Simulation summary

According to DFT (r2SCAN), YTaPt6 (P4/mmm) has a total magnetic moment of 0.00 μB/formula unit. At the DFT (r2SCAN) level, KLaO2 (P63/mmc) shows a total magnetic moment of 0.00 μB/formula unit. At the DFT (PBE) level, Ba2Rh (R-3m) shows a total magnetic moment of 0.00 μB/formula unit. According to r2SCAN+U, Li3Mn2(PO4)3 (P21/c) (remark: the magnetic order is undecided) has a total magnetic moment of 0.00 μB/formula unit.